{"compound": "Pd-In-Bi compound Pd₁₂InBi₃", "space_group": "P4/mmm, #123", "method": "r2SCAN", "magnetization M [μ_B/atom]": 0.00}
{"compound": "tantalum nickel silicide TaNi₁₂Si₃", "space_group": "Im3̄m, #229", "method": "r2SCAN", "V/N [Å3/atom]": 10.8}
{"compound": "strontium palladium plutonium oxide SrPdPuO₆", "space_group": "P3̄1c, #163", "method": "r2SCAN", "calculated VBM–CBM gap [eV]": 0.86}
{"compound": "manganese rhodium silicide MnRhSi", "space_group": "P6̄2m, #189", "method": "r2SCAN + SOC", "MAE per unit volume [MJ/m³]": -0.72, "spin part of the magnetisation [T]": 1.12}
{"compound": "HfMn2Ge2", "space_group": "I4/mmm", "method": "r2SCAN", "μ0M [T]": 0.74, "P(EF) [%]": 6}
{"compound": "RhPt4Al5", "space_group": "P4/m", "method": "PBEsol", "frequency of the lowest Γ-point optical mode (negative values denote imaginary frequencies) [cm^-1]": 33.74}
{"compound": "Cd2Hg3S2Te3", "space_group": "Cm", "method": "BEEF-vdW", "V/N [Å3/atom]": 33.3}
{"compound": "niobium palladium arsenide Nb₅Pd₄As₄", "space_group": "I4/m, #87", "method": "r2SCAN", "modulus of rigidity (G) [GPa]": 60.7, "modulus of elasticity in tension [GPa]": 164, "transverse contraction ratio": 0.35, "volumetric mass density [g/cc]": 9.39, "hydrostatic bulk modulus [GPa]": 180, "universal anisotropy index A^U": 0.23}
{"compound": "KCr2SnO8", "space_group": "P1", "method": "r2SCAN+U shifted to the HSE06 gap", "calculated absorption edge offset above Eg [eV]": 0.02, "photon energy hν at the 10 per micron onset of direct absorption [eV]": 1.88, "α_direct at λ = 589 nm [per μm]": 20, "maximum theoretical PV efficiency for a 0.5-micrometer-thick absorber (direct absorption only) [%]": 16.6}
{"compound": "Ga2AlCrS6", "space_group": "C2/c", "system": "at 600 K", "method": "r2SCAN", "50% quantile of the κL-weighted phonon frequency distribution for a 100 nm grain size [cm^-1]": 58, "90% quantile of the κL-weighted phonon frequency distribution for a 100 nm grain size [cm^-1]": 153}
{"compound": "Ba-Mg-Ag compound Ba₂MgAg₇", "space_group": "P4̄m2, #115", "method": "r2SCAN", "hyperbolic window width [eV]": 0.00, "average interband ε₂ between 800 and 2500 nm": 33}
{"compound": "AgPbAsO₄", "space_group": "P1̄, #2", "method": "HSE06", "remark": "doubtful", "me* [m0]": 0.73}
{"compound": "strontium magnesium silicide SrMgSi", "space_group": "Pnma, #62", "system": "Vac(Si), in the growth that favours it most", "method": "r2SCAN with HSE06 band edges", "remark": "further charges may be stable", "E_f(q = +2, EF = E_VBM) [eV]": 0.79, "E_f(q = +1, EF = E_VBM) [eV]": 0.99}
{"compound": "a-Ni₆₀Nb₄₀", "method": "r2SCAN", "remark": "a learned potential made the glass", "specific mass [g/cc]": 8.89}
{"compound": "V-Pd compound V₂Pd", "space_group": "P4/nmm, #129", "method": "r2SCAN", "single-crystal elastic constant C11 [GPa]": 234, "single-crystal elastic constant C12 [GPa]": 133, "single-crystal elastic constant C13 [GPa]": 139, "single-crystal elastic constant C33 [GPa]": 216, "single-crystal elastic constant C44 [GPa]": 56.3, "single-crystal elastic constant C66 [GPa]": 71.7}
{"compound": "titanium tantalum oxide TiTaO₄", "space_group": "Cmmm, #65", "method": "r2SCAN+U", "Vzz(Ti) [×10²¹ V/m²]": 5.17, "EFG asymmetry parameter η at the Ti site": 0.93, "modulus of the titanium nuclear quadrupole coupling e²Qq/h [MHz]": 30.9, "position of the highest-frequency peak in the titanium NQR spectrum [MHz]": 6.01, "Vzz(Ta) [×10²¹ V/m²]": 24.7, "EFG asymmetry parameter η at the Ta site": 0.57}
{"compound": "Fe-Co-Ni compound FeCoNi₂", "space_group": "P4/mmm, #123", "method": "WC", "density of electronic states g(E) within roughly 0.4 eV on either side of the Fermi level [states/eV per atom]": 0.844, "spin polarization P close to the Fermi level [%]": -41.26, "maximum site-projected spin moment [Bohr magnetons]": 2.708}
{"compound": "Cu₂ZnCdV₂O₈", "space_group": "C2/m, #12", "system": "+4.5% biaxial strain in the (001) plane", "method": "HSE06", "calculated Eg^dir [eV]": 2.847}
{"compound": "Ag2Ga2GeO6", "space_group": "C2/m", "method": "r2SCAN", "energy spacing of the two uppermost valence bands [eV]": 1.15}
{"compound": "bismuth mercury iodide BiHg₂I₂", "space_group": "P1̄, #2", "method": "r2SCAN+rVV10", "Vzz(Bi) [×10²¹ V/m²]": -37.0, "EFG asymmetry parameter η at the Bi site": 0.46, "modulus of the bismuth nuclear quadrupole coupling e²Qq/h [MHz]": 377, "position of the highest-frequency peak in the bismuth NQR spectrum [MHz]": 61.8}
{"compound": "radium gallium telluride RaGa₂Te₄", "space_group": "I422, #97", "method": "r2SCAN+rVV10", "Vzz(Te) [×10²¹ V/m²]": -37.1, "EFG asymmetry parameter η at the Te site": 0.37}
{"compound": "RbScP₂S₆", "space_group": "Fdd2, #43", "method": "r2SCAN+rVV10 shifted to the HSE06 gap", "refractive index n (λ → ∞)": 2.09, "electronic part of the relative permittivity (εel)": 4.35, "n at 589 nm": 2.18, "Δn (long-wavelength limit)": 0.135, "refractive-index anisotropy at 589 nm": 0.161, "Abbe number": 14}
{"compound": "Pb₂NH", "space_group": "P3̄m1, #164", "method": "r2SCAN+D3(BJ)", "calculated VBM–CBM gap [eV]": 0.00}
{"compound": "tantalum platinum carbide Ta₄PtC₂", "space_group": "Cmcm, #63", "method": "r2SCAN", "Ta 5d partial density of states at the Fermi level per eV per Ta atom": 0.47, "Pt 5d partial density of states at the Fermi level per eV per Pt atom": 0.28, "C 2p partial density of states at the Fermi level per eV per C atom": 0.079}
{"compound": "RaPb5S6", "space_group": "C2/m", "method": "r2SCAN+rVV10", "Pb 6s electron count per atom (filled states)": 1.9, "occupied Pb 6s band center relative to the valence band maximum [eV]": -7.03, "Pb 6p electron count per atom (filled states)": 1.5, "S 3p electron count per atom (filled states)": 4.8, "occupied S 3p band center relative to the valence band maximum [eV]": -2.15}
{"compound": "Tl4ZrS4", "space_group": "C2/m", "method": "rVV10", "calculated width of the largest electronic gap close to EF [eV]": 1.164, "calculated electronic gap between occupied and empty levels [eV]": 1.164}
{"compound": "strontium bismuth oxide Sr₂Bi₂O₅", "space_group": "P2₁/m, #11", "system": "Pb(Bi), site 2e at 0.62 0.25 0.04", "method": "HSE06", "remark": "further charges may be stable", "transition level ε(0/-) measured from the VBM [eV]": 1.12, "transition level ε(0/-) measured down from the CBM [eV]": 2.09}
{"compound": "Ag₂(NH₃)₄SO₄", "space_group": "P4̄2₁c, #114", "method": "r2SCAN+rVV10", "bulk modulus B [GPa]": 32}
{"compound": "silver scandium ruthenium oxide Ag₂ScRuO₅", "space_group": "P1̄, #2", "method": "r2SCAN", "highest magnetic moment on any atom [Bohr magnetons]": 1.41, "μ0M [T]": 0.00, "min(E_non-FM) − EFM [meV per magnetic atom]": -58}
{"compound": "Zr-Cu-Zn compound ZrCu₂Zn", "space_group": "F4̄3m, #216", "method": "r2SCAN", "formation energy per atom [eV atom⁻¹]": -0.17}
{"compound": "magnesium chromium selenide MgCr₂Se₄", "space_group": "Fd3̄m, #227", "method": "r2SCAN", "bulk modulus B [GPa]": 72}
{"compound": "VIrPtZn", "space_group": "P4mm", "method": "r2SCAN", "modulus of the V atomic spin moment with SO coupling [Bohr magnetons]": 1.01}